DFT results

Calculations on p-type carriers in yttrium scandate (YScO3) (P63/mmc, No. 194) with HSE06+SOC yield a peak relaxation-time-normalized power factor at room temperature of 21 ×10¹⁰ W/(m K² s) and a peak relaxation-time-normalized power factor at 600 K of 52 ×10¹⁰ W/(m K² s).
Calculations on N on O's site in Na2Ga2GeO6 (C2/m) (site 4i at 0.25 0 0.31) with r²SCAN with HSE06 band edges yield a trap level Et − Ev (+/0) of 1.05 eV, a trap depth Ec − Et (+/0) of 4.10 eV, a trap level Et − Ev (0/-) of 2.29 eV and a trap depth Ec − Et (0/-) of 2.87 eV.